Q: What does r2SCAN give for Y12Al7As [#140]?
A: The electrons per atom (filled shells, As 4p) is 3.9 and the band centre from the Fermi level (filled shells, As 4p) is -3.22 eV.

Task: estimate the r2SCAN result for ScPd5Sn [#123].
Answer: electrons per atom (filled shells, Sc 3d) 1.7, band centre from the Fermi level (filled shells, Sc 3d) -2.57 eV, electrons per atom (filled shells, Pd 4d) 9.4, band centre from the Fermi level (filled shells, Pd 4d) -2.85 eV, electrons per atom (filled shells, Sn 5s) 1.4 and band centre from the Fermi level (filled shells, Sn 5s) -7.89 eV

Q: What does r2SCAN+rVV10 give for Cs6Au2OCl2 [#12]?
A: The electrons per atom (filled shells, Cs 5p) is 6.0, the band centre from the valence band top (filled shells, Cs 5p) is -8.63 eV, the electrons per atom (filled shells, Au 5d) is 10, the band centre from the valence band top (filled shells, Au 5d) is -2.42 eV, the electrons per atom (filled shells, O 2p) is 5.4 and the band centre from the valence band top (filled shells, O 2p) is -0.08 eV.

Task: estimate the r2SCAN result for Mg8IrPd2 [#71].
Answer: electrons per atom (filled shells, Ir 5d) 8.7, band centre from the Fermi level (filled shells, Ir 5d) -2.16 eV, electrons per atom (filled shells, Pd 4d) 9.7 and band centre from the Fermi level (filled shells, Pd 4d) -3.28 eV